{"formula": "tetragonal YPS4", "sg": "I4_1/acd, No. 142", "case": "300 K", "xc": "DFT-r2SCAN", "phonon thermal conductivity in the a direction inside one 100 nm grain [W/(m·K)]": 1.1, "κL along b in a single 100 nm grain [W/(m·K)]": 1.1, "κL ∥ c (within one 100 nm grain) [W/(m·K)]": 1.2}